First-principles data

VNi7Sb2As2 in No. 139 / r2SCAN + spin-orbit coupling / μ₀M_spin 0.05 T
Sc3Ni2Zn in No. 123 / DFT-PBEsol / length of lattice vector a 3.173 Å / unit cell dimension c 9.602 Å / ρ 5.457 g/cc / mean distance to the closest neighbouring atom 2.730 Å / mean separation ⟨d⟩ between nickel and its 8 closest neighbors 2.714 Å
Ca4Rh in No. 64 / r2SCAN+rVV10 / nearest-neighbour bond length d(Ca–Rh) 2.72 Å
sodalite-type Sr4Al6WO16 in No. 217 / DFT (r2SCAN) / E_form -3.21 eV atom⁻¹
Na8TiAs4 in No. 227 / DFT (r2SCAN) / Fröhlich polaron coupling constant for holes 1.84 / hole polaron binding energy 46 meV / m* (hole polaron) 1.7 m₀ / mean polar LO phonon energy 24 meV
Ag2PtO4 in No. 12 / DFT (r2SCAN) / silver electric field gradient (Vzz) -8.87 ×10²¹ V/m² / silver electric field gradient (EFG) asymmetry parameter 0.17
TaN in No. 109, conduction-band electrons / HSE06 + spin-orbit coupling / Seebeck coefficient at 900 K and a carrier concentration of 1e+18 cm⁻³ -249 uV/K / Seebeck coefficient at 900 K and a carrier concentration of 1e+19 cm⁻³ -498 uV/K / Seebeck coefficient at 900 K and a carrier concentration of 1e+20 cm⁻³ -317 uV/K / Seebeck coefficient at 900 K and a carrier concentration of 1e+21 cm⁻³ -161 uV/K
MgLaAgP2 in P3m1 / DFT (r2SCAN) / cell volume per atom 22.0 A^3/atom